First-principles data

compound  symmetry  functional  result
AlZnNb  No. 74  r2SCAN  bulk elastic modulus 156 GPa
FeV2  No. 69  PBEsol  frequency of the lowest Γ-point optical mode (negative values denote imaginary frequencies) 163.8 1/cm
U2AcK3O9  No. 164  HSE06  theoretical minimum direct band gap 3.74 eV; bandgap calculated with spin–orbit coupling (SOC) 3.02 eV; theoretical SOC-corrected minimum direct gap 3.03 eV
PtSrO3  No. 63  r2SCAN  electron effective mass along a 0.90 m0; electron effective mass along b 1.4 m0; electron effective mass along [001] 10 m0